Calculated properties

| compound | space group | functional | remark | result |
|---|---|---|---|---|
| Pd3Pt4Al | I4/mmm | r2SCAN | - | unit cell volume 237.4 Å³; number of atoms in the cell 16 |
| Hg5In5As6Se4 | P-4m2 | PBE | - | unit cell volume 601.4 Å³; number of atoms in the cell 20 |
| V6N5 | Cmmm | r2SCAN | - | unit cell volume (Z = 2) 207.7 Å³ |
| Zr4CN3 | Pm-3m | LDA | - | unit cell volume 94.21 Å³; number of formula units Z 1 |
| KGaO2 | P63/mmc | PBEsol | - | unit cell volume (Z = 2) 96.64 Å³ |
| AlCrF6 | P-31c | r2SCAN+U | - | unit cell volume (16 atoms) 169.0 Å³ |
| HfSb2 | I4/mmm | MS1 | - | unit cell volume 133.4 Å³; number of formula units Z 2 |
| CaGa2 | P6/mmm | r2SCAN | doubtful: it relaxed to a cell whose proportions differ from the given one's by over 8% | unit cell volume 69.03 Å³; number of formula units Z 1 |
| Sc3IrRhPb | P4mm | PET-OMat-S (machine-learned potential) | - | unit cell volume 117.9 Å³; number of formula units Z 1 |
| LaPt6Sb | P4/mmm | PET-MAD-S 1.6 (machine-learned potential) | - | unit cell volume 141.7 Å³; number of formula units Z 1 |
| Na2Ni2CoO6 | C2/m | r2SCAN+U | - | unit cell volume 229.5 Å³; number of atoms in the cell 22; volume per atom 10.43 Å³ |
| Er4P3I | P63/mmc | r2SCAN | - | unit cell volume 378.6 Å³; number of atoms in the cell 16 |
| RhSnTe | P21/c | PBEsol | - | unit cell volume (Z = 4) 264.2 Å³ |
| CsLiCl2 | P4/nmm | LDA | - | unit cell volume 206.3 Å³; number of formula units Z 2 |
| Co2Pt5Ni5 | C2/m | EAM (force field) | - | unit cell volume 295.5 Å³; number of atoms in the cell 24 |
| Bi2OS2 | Cmc21 | LDA | - | unit cell volume (20 atoms) 423.0 Å³ |
| Cs2SrSnO4 | I-4 | HSE06 | - | unit cell volume 382.1 Å³; number of formula units Z 2 |
| Sc2PdPtZn | Cm | r2SCAN | - | unit cell volume (10 atoms) 179.8 Å³ |
| YAuGe | P63mc | PET-OMat-S (machine-learned potential) | - | unit cell volume 127.3 Å³; number of atoms in the cell 6 |
| Mg2HfZn3 | P4/mmm | PET-OMAD-S (machine-learned potential) | - | unit cell volume (6 atoms) 102.3 Å³ |
| InGa6AlN8 | P-42m | PBEsol | - | unit cell volume 187.5 Å³; number of formula units Z 1 |
| PbCaHf2O6 | Pmm2 | SevenNet-0 (machine-learned potential) | - | unit cell volume 142.9 Å³; number of atoms in the cell 10 |
| AgCu2Sn | F-43m | LDA | - | unit cell volume 240.4 Å³; number of formula units Z 4; volume per atom 15.03 Å³ |
| AgInSn | Ima2 | r2SCAN | - | unit cell volume 275.4 Å³; number of formula units Z 4 |